Computed values

Calculations on Sc8GaTe3 [Pm] with DFT-r2SCAN yield a d_NN(Sc–Ga) of 2.76 Å and a d_NN(Sc–Te) of 2.85 Å.

Calculations on Co3RhIr4 [Pmma] with DFT-r2SCAN yield a d_NN(Co–Ir) of 2.58 Å and a d_NN(Rh–Ir) of 2.64 Å.

With DFT-r2SCAN, we obtain for ScRhGe [P4/nmm] a d_NN(Rh–Ge) of 2.54 Å and a d_NN(Sc–Rh) of 2.84 Å.

With DFT-r2SCAN, we obtain for CsZr2(PO4)3 [R-3c] a d_NN(P–O) of 1.53 Å, a d_NN(Zr–O) of 2.08 Å and a d_NN(Cs–O) of 3.09 Å.